DFT results

Q: What does r2SCAN+rVV10 with HSE06 band edges give for the SnS/MoSe<sub>2</sub> vdW heterojunction (remark: this method failed a lab check: barrier for holes)?
A: The hole barrier from MoSe<sub>2</sub> into SnS is -0.444 eV.

Q: What does r2SCAN+rVV10 with HSE06 band edges give for In2Se3-oct on TiNBr (remark: this method failed a lab check: barrier for holes)?
A: The hole barrier from TiNBr into In<sub>2</sub>Se<sub>3</sub>-oct is -0.034 eV.

Q: What does r2SCAN+rVV10 with HSE06 band edges give for the PtTeSe/HfSe<sub>2</sub> vdW heterojunction (remark: this method failed a lab check: barrier for holes)?
A: The hole barrier from HfSe<sub>2</sub> into PtTeSe is -0.222 eV.

Task: estimate the r2SCAN+rVV10 with HSE06 band edges result for the GeS/PdS<sub>2</sub> vdW heterojunction (remark: this method failed a lab check: barrier for holes).
Answer: hole barrier from PdS<sub>2</sub> into GeS -0.651 eV

Q: What does r2SCAN+rVV10 with HSE06 band edges give for the MoTe<sub>2</sub>/InSe vdW heterojunction (remark: this method failed a lab check: barrier for holes)?
A: The hole barrier from InSe into MoTe<sub>2</sub> is -1.31 eV.